At the HSE06 level, Mn₈Fe₃N₈ [C2/m] shows a calculated band-gap energy of 0.00 eV. At the r2SCAN level, the (110) surface of Mg2TiIr5B2 [P4/mbm] (ending in half a plane of Ti over MgIr2) shows a Δz of surface Ti (positive away from the slab center) of -0.14 Å. According to r²SCAN+rVV10, YScSb2 [Pmmn] has an Im ε_inter at ħω = 3 eV of 13 and an Im ε_inter at ħω = 5 eV of 8.9. At the r2SCAN level, Si₂TeSe₃ [Cm] (remark: signs depend on the cell's orientation) shows a second-order nonlinear coefficient d33 of 4.07 pm/V, a second-order nonlinear coefficient d11 of 3.72 pm/V, a second-order nonlinear coefficient d32 of 2.27 pm/V, a second-order nonlinear coefficient d13 of 1.81 pm/V, a second-order nonlinear coefficient d31 of 0.43 pm/V and a second-order nonlinear coefficient d12 of -0.01 pm/V. At the r²SCAN+rVV10 level, RbAgReBr₆ [P-31c] shows a Vzz(Rb) of -1.78 ×10²¹ V/m², a η of the EFG at Rb of 0.01, a size of the Rb NMR quadrupolar coupling CQ of 5.76 MHz, a frequency of the uppermost Rb NQR line of 2.88 MHz, a Vzz(Ag) of 2.07 ×10²¹ V/m² and a η of the EFG at Ag of 0.01. According to r²SCAN+rVV10, spinel Y₂MgSe₄ has a rate of change of the top mode's frequency with pressure of 10.9 cm-1/GPa, a Grüneisen parameter γi of the highest-wavenumber mode of 2.46, a lowest Grüneisen parameter among modes from 50 cm-1 upward of -0.6 and a modulus of volume elasticity of 58 GPa. At the r²SCAN+rVV10 level, Eu₂GaI [P2₁/m] shows a Fermi-level density of states of 0.48 per eV per atom. According to r²SCAN+rVV10, CdSnAsP [Cc] (temperature: 600 K) has a 50% quantile of the κL-weighted phonon frequency distribution of 30 cm^-1 and a 90% quantile of the κL-weighted phonon frequency distribution of 78 cm^-1. At the r2SCAN level, a (010)-oriented Sr₂GdO₄ surface [Pbam] (Sr-terminated, with O beneath and, on the other side, O-terminated, with Gd beneath) shows an average surface energy of the two slab faces of 0.95 J m-2 and an azimuthally averaged mean surface stress (tensile > 0) of 0.0 N/m. According to r²SCAN+rVV10, TlIBr₅ [P-1] has an avg. Bader vol. (Tl) of 22.4 Å^3, an avg. Bader vol. (I) of 37.5 Å^3 and an avg. Bader vol. (Br) of 37.9 Å^3. At the r2SCAN level, thorium nitride bromide [P4/nmm] ((001) biaxial strain, ε = -1.5%) (remark: without LO-TO splitting) shows an ω_max(Γ) of 602 cm^-1. According to AM05, Ta₄Nb₅ [P-3m1] has a DOS within ~0.2 eV of EF of 1.403 states/eV per atom.